When Na3Cu4S4 (C2/m) is calculated with r²SCAN+rVV10, the unit-cell volume is 379.1 Å³ and the number of formula units Z is 2.
We ran r²SCAN+rVV10 on LaY3P4 (C2/m) and found that its unit-cell volume (32 atoms) is 766.1 Å³.
We ran r²SCAN+rVV10 on CsLaMgBr6 (P-31c) and found that its unit-cell volume is 722.5 Å³, its number of atoms in the cell is 18 and its volume per atom is 40.14 Å³.
When ZrOHI (R-3m) is calculated with rVV10, the unit-cell volume (hexagonal axes) is 393.0 Å³ and the number of atoms in the cell is 24.
When NbS2Br2 (P-1) is calculated with HSE06+D3(BJ), the unit-cell volume is 231.0 Å³, the number of formula units Z is 2 and the volume per atom is 23.10 Å³.
We ran r²SCAN on NaMnO2 (C2/c) and found that its unit-cell volume is 168.3 Å³ and its number of formula units Z is 4.
When LaAu (Pnma) is calculated with revTPSS, the unit-cell volume (Z = 4) is 215.3 Å³ and the volume per atom is 26.91 Å³.
When MgSc2Fe (P4/mmm) is calculated with MACE-MPA-0 (machine-learned potential), the unit-cell volume (Z = 1) is 77.74 Å³.